DFT results

| compound | symmetry | method | remark | result |
|---|---|---|---|---|
| Ti₄Ni₂O | Fd3̄m | r²SCAN | - | mass density 6.01 g/cm³; formation energy ΔEcp relative to the most competing phases -66 meV atom⁻¹; cohesive energy (E_coh) 5.56 eV/atom; DOS at the Fermi level 0.64 per eV per atom |
| glassy ITO (Sn:In = 79:21) | - | r2SCAN+rVV10 | a learned potential made the glass | ρ 6.663 g/cm³; Young's modulus 129.059 GPa; cation coordination number (mean) 5.913; avg. bond length 2.090 Å; formation energy per atom -1.750 eV/atom |